Within r²SCAN, strontium hafnium ruthenium oxide (Sr3HfRuO7) in I4mm is found to have a mean-field ordering temperature of 462 K, a Curie–Weiss temperature of 462 K and a magnon bandwidth W of 321 meV.

Within r²SCAN, sodium hafnium vanadium sulfide (Na3HfV2S6) in C2/m is found to have a mean-field ordering temperature of 372 K and a Curie–Weiss temperature of 301 K.

calcium copper magnesium oxide (CaCuMg6O8) in P4/mmm was studied in r²SCAN, where its mean-field ordering temperature equals 414 K, its Curie–Weiss temperature equals 414 K and its magnon bandwidth W equals 529 meV.

Within r²SCAN, intermetallic RhPd7Pt4 in P-3m1 is found to have a mean-field ordering temperature of 679 K, a Curie–Weiss temperature of 493 K and a magnon bandwidth W of 862 meV.

zirconium iron germanide (ZrFeGe2) in P4/nmm was studied in r²SCAN, where its mean-field ordering temperature equals 1500 K and its Curie–Weiss temperature equals 1500 K.

Within r²SCAN, Sc4MnAl3 in Pmmm is found to have a mean-field ordering temperature of 879 K, a Curie–Weiss temperature of 873 K and a magnon bandwidth W of 261 meV.